Calculations on the (105) face of MgPdAs (I4/mmm, #139) with r²SCAN yield a work function φ of 4.42 eV.

With r²SCAN, we obtain for the (010) face of dichromium boride (Fddd, #70) (slab thickness = 7.3 Å) a work function φ of 3.95 eV. As measured, Cr2B (Fddd) has a work function of 2.46 eV (extrapolated to 0 K from linear high-temperature dependence).

Calculations on the (210) face of In₂SbTe (P4/mmm, #123) with r²SCAN+rVV10 yield a work function φ of 4.44 eV.

Calculations on the (110) face of Rh₂InGa (P4/mmm, #123) with r²SCAN+rVV10 yield a work function φ of 4.69 eV.